Calculated properties

## Ir2RhY3 (P4/mmm), iridium-193 Mössbauer spectra
r²SCAN results
Ir Mössbauer isomer shift with respect to iridium metal: 1.44 mm/s

## ordered SiTe0.5Se1.5 (Cm)
r2SCAN+rVV10 and r2SCAN results
phonon frequency ω of the mode with the highest Raman intensity: 225 1/cm
percentage share of the strongest Raman line in the spectrum's area: 39
differential Raman cross section per unit volume of the strongest line: 2500 ×10⁻⁹ per cm per sr
total Raman scattering efficiency S: 6400 ×10⁻⁹ per cm per sr
mean ε∞: 5.28

## Ti3WC4 (Pmm2)
r²SCAN results
E_f: -0.24 eV per atom

## α-SrSi2, electron carriers
HSE06 + spin-orbit coupling results
thermoelectric power (TEP) at 300 K with doping of 1e+18 per cubic centimetre: 105 μV/K
thermoelectric power (TEP) at 300 K with doping of 1e+19 per cubic centimetre: 51 μV/K
thermoelectric power (TEP) at 300 K with doping of 1e+20 per cubic centimetre: -182 μV/K
thermoelectric power (TEP) at 300 K with doping of 1e+21 per cubic centimetre: -52 μV/K